Computed values

With PBE, we obtain for ScInN2 (space group P3m1) a cell volume of 61.76 Å³ and a number of formula units Z of 1.
Calculations on KCu3S2 (space group P-3m1) with r2SCAN yield a cell volume (6 atoms) of 139.7 Å³.
With PBE, we obtain for NaNbO3 (space group Pm-3m) a cell volume of 62.76 Å³ and a number of formula units Z of 1.
Calculations on Na2HgSiS4 (space group I-4) with r2SCAN yield a cell volume (Z = 2) of 390.2 Å³.
With PBEsol, we obtain for YInCO (space group R-3m) a cell volume (hexagonal axes, Z = 6) of 368.3 Å³.
Calculations on K3CoF6 (space group Fm-3m) with PBEsol yield a cell volume (40 atoms) of 664.5 Å³ and a volume per atom of 16.61 Å³.
Calculations on GdCdCrS4 (space group Imma) with PBE yield a cell volume of 639.0 Å³ and a number of atoms in the cell of 28.
With LDA, we obtain for Hf2WTiO8 (space group Cmmm) a cell volume of 273.9 Å³ and a number of atoms in the cell of 24.
Calculations on Cd3La4Ge (space group P4/mmm) with PBEsol yield a cell volume of 222.8 Å³, a number of formula units Z of 1 and a volume per atom of 27.85 Å³.
With r2SCAN+D3(BJ), we obtain for In3CuO (space group P4/mbm) a cell volume of 189.3 Å³ and a number of atoms in the cell of 10.
Calculations on Ba2MgP2 (space group Cmc21) with r2SCAN+rVV10 yield a cell volume (20 atoms) of 604.2 Å³.
Calculations on Cs15AgCa16I16Br32 (space group Cm) with r2SCAN0 yield a cell volume of 6296 Å³ and a number of formula units Z of 2.
Calculations on Pb2HfSnO6 (space group P4/mmm) with r2SCAN yield a cell volume (10 atoms) of 137.8 Å³.
Calculations on ScInPbBr6 (space group P312) with PBEsol yield a cell volume (9 atoms) of 313.2 Å³.
With r2SCAN, we obtain for Ga13Sb8P5 (space group I-4) a cell volume (52 atoms) of 1309 Å³ and a volume per atom of 25.17 Å³.
Calculations on Y4InS3 (space group I4/mmm) with HSE06 yield a cell volume (Z = 2) of 373.0 Å³.